DFT results

Zn₃N₂ (P6₃/mmc); the learned potential PET-MAD, at its own relaxed structure and not DFT's; volume in a learned potential, at its own relaxed structure 11.57 Å³ per atom; formation energy in a learned potential, at its own relaxed structures -0.043 eV per atom; energy above rivals in a learned potential, at its own relaxed structures 14 meV per atom [experiment: Zn3N2 (Ia-3): formation enthalpy = -5.4 kcal/mol, or -0.0468 eV/atom (298.15 K)]
CrGa4Ge (P6322); the learned potential PET-OMATPES, at its own relaxed structure and not DFT's; volume in a learned potential, at its own relaxed structure 16.71 Å³ per atom; formation energy in a learned potential, at its own relaxed structures 0.109 eV per atom; energy above rivals in a learned potential, at its own relaxed structures 243 meV per atom
Cu₃GaO₃ (R-3); the learned potential PET-MAD, at its own relaxed structure and not DFT's; volume in a learned potential, at its own relaxed structure 10.17 Å³ per atom; formation energy in a learned potential, at its own relaxed structures -0.806 eV per atom; energy above rivals in a learned potential, at its own relaxed structures 269 meV per atom
ZnNi2ZrO5 (Cm); the learned potential PET-OMATPES, at its own relaxed structure and not DFT's; volume in a learned potential, at its own relaxed structure 10.85 Å³ per atom; formation energy in a learned potential, at its own relaxed structures -1.960 eV per atom; energy above rivals in a learned potential, at its own relaxed structures 131 meV per atom
Ba₂NiAs₂ (Ibam); the learned potential PET-OMATPES, at its own relaxed structure and not DFT's; volume in a learned potential, at its own relaxed structure 28.96 Å³ per atom; formation energy in a learned potential, at its own relaxed structures -0.998 eV per atom; energy above rivals in a learned potential, at its own relaxed structures 115 meV per atom
In₂Mo₂O₉ (P321); the learned potential PET-OMATPES, at its own relaxed structure and not DFT's; volume in a learned potential, at its own relaxed structure 15.18 Å³ per atom; formation energy in a learned potential, at its own relaxed structures -1.891 eV per atom; energy above rivals in a learned potential, at its own relaxed structures 112 meV per atom